formula  symmetry  functional  result
orthorhombic InCuS  Cmme  LDA  volume of the unit cell (Z = 4) 297.7 Å³
orthorhombic ordered CdS0.4Te0.6  Imm2  PET-OMat-S+D3(BJ) (machine-learned potential)  volume of the unit cell (20 atoms) 609.6 Å³